| compound | symmetry | theory | result |
|---|---|---|---|
| Ga$_{4}$CuPt$_{3}$Y$_{2}$ | P$\bar{4}$m2, tetragonal | r2SCAN | E_above_hull 24 meV/atom; atomization energy per atom 4.97 eV/atom; DOS at E$_{F}$ 0.52 per eV per atom; band value of the electronic specific heat coefficient 12.2 mJ/(mol K²); density ρ 10.15 g/cm3; formation energy with SOC -0.903 eV/atom |
| CaFe6Ge6 | Immm | r2SCAN | E_above_hull 25 meV/atom; atomization energy per atom 4.25 eV/atom; DOS at E$_{F}$ 0.23 per eV per atom; band value of the electronic specific heat coefficient 7.2 mJ/(mol K²); density ρ 7.28 g/cm3 |
| CrMn$_{2}$Se$_{4}$ | P1, triclinic | r2SCAN | E_above_hull 136 meV/atom; atomization energy per atom 3.59 eV/atom; DOS at E$_{F}$ 0.10 per eV per atom; band value of the electronic specific heat coefficient 1.68 mJ/(mol K²); density ρ 4.84 g/cm3 |
| Al$_{3}$Au$_{2}$Ba | C2/m, monoclinic | r2SCAN | E_above_hull 57 meV/atom; atomization energy per atom 3.83 eV/atom; DOS at E$_{F}$ 0.35 per eV per atom; band value of the electronic specific heat coefficient 4.98 mJ/(mol K²); density ρ 7.59 g/cm3; formation energy with SOC -0.581 eV/atom |
| RuCoSc$_{2}$ | Fm$\bar{3}$m, cubic | r2SCAN | E_above_hull 24 meV/atom; atomization energy per atom 5.20 eV/atom; DOS at E$_{F}$ 0.70 per eV per atom; band value of the electronic specific heat coefficient 6.60 mJ/(mol K²); density ρ 6.49 g/cm3 |
| In$_{2}$La$_{2}$Ge | Cmcm, orthorhombic | r2SCAN | E_above_hull 35 meV/atom; atomization energy per atom 4.06 eV/atom; DOS at E$_{F}$ 0.45 per eV per atom; band value of the electronic specific heat coefficient 5.35 mJ/(mol K²); density ρ 6.70 g/cm3 |
| LaRhAuGa2 | P4/nmm | r2SCAN | E_above_hull 45 meV/atom; atomization energy per atom 4.48 eV/atom; DOS at E$_{F}$ 0.76 per eV per atom; band value of the electronic specific heat coefficient 8.95 mJ/(mol K²); density ρ 9.63 g/cm3; formation energy with SOC -0.797 eV/atom |
| ZrSc$_{2}$As | Cmcm, orthorhombic | r2SCAN | E_above_hull 102 meV/atom; atomization energy per atom 4.89 eV/atom; DOS at E$_{F}$ 0.99 per eV per atom; band value of the electronic specific heat coefficient 9.36 mJ/(mol K²); density ρ 5.06 g/cm3 |